Computed values

In4Ir2Sc3 (No. 174) by r²SCAN → plasma energy ħω_p 2.87 eV, rms band velocity at the Fermi level 4.12 ×10⁵ m/s, figure of merit ρ0λ 26.9 ×10⁻¹⁶ Ω m², minimum unscreened plasma frequency 1.74 eV, largest intraband plasma frequency 4.32 eV, best-axis ρλ 12.4 ×10⁻¹⁶ Ω m²
Sc2Ir3Si (R-3m) by r²SCAN → plasma energy ħω_p 4.08 eV, rms band velocity at the Fermi level 4.25 ×10⁵ m/s, figure of merit ρ0λ 13.4 ×10⁻¹⁶ Ω m², minimum unscreened plasma frequency 3.44 eV, largest intraband plasma frequency 5.12 eV, best-axis ρλ 8.76 ×10⁻¹⁶ Ω m²
GaPd6Mg (No. 65) by r²SCAN → plasma energy ħω_p 4.45 eV, rms band velocity at the Fermi level 4.50 ×10⁵ m/s, figure of merit ρ0λ 12.7 ×10⁻¹⁶ Ω m², minimum unscreened plasma frequency 3.79 eV, largest intraband plasma frequency 5.05 eV, best-axis ρλ 9.93 ×10⁻¹⁶ Ω m²
Al2PdIrTi2 (No. 187) by r²SCAN → plasma energy ħω_p 3.35 eV, rms band velocity at the Fermi level 2.87 ×10⁵ m/s, figure of merit ρ0λ 14.3 ×10⁻¹⁶ Ω m², minimum unscreened plasma frequency 3.26 eV, largest intraband plasma frequency 3.40 eV, best-axis ρλ 12.4 ×10⁻¹⁶ Ω m²
Ga4Ru2Y3 (No. 12) by r²SCAN → plasma energy ħω_p 2.51 eV, rms band velocity at the Fermi level 3.11 ×10⁵ m/s, figure of merit ρ0λ 26.3 ×10⁻¹⁶ Ω m², minimum unscreened plasma frequency 2.03 eV, largest intraband plasma frequency 2.84 eV, best-axis ρλ 22.2 ×10⁻¹⁶ Ω m²
SnInCoLa2 (No. 123) by r²SCAN → plasma energy ħω_p 3.39 eV, rms band velocity at the Fermi level 4.37 ×10⁵ m/s, figure of merit ρ0λ 20.2 ×10⁻¹⁶ Ω m², minimum unscreened plasma frequency 2.53 eV, largest intraband plasma frequency 3.75 eV, best-axis ρλ 17.2 ×10⁻¹⁶ Ω m²
Fe4Cr (No. 69) by r²SCAN → plasma energy ħω_p 5.21 eV, rms band velocity at the Fermi level 4.20 ×10⁵ m/s, figure of merit ρ0λ 8.91 ×10⁻¹⁶ Ω m², minimum unscreened plasma frequency 4.31 eV, largest intraband plasma frequency 5.79 eV, best-axis ρλ 6.71 ×10⁻¹⁶ Ω m²
In4Pd3Sr8N5 (No. 71) by r²SCAN → plasma energy ħω_p 2.78 eV, rms band velocity at the Fermi level 3.87 ×10⁵ m/s, figure of merit ρ0λ 34.5 ×10⁻¹⁶ Ω m², minimum unscreened plasma frequency 0.63 eV, largest intraband plasma frequency 4.68 eV, best-axis ρλ 13.5 ×10⁻¹⁶ Ω m²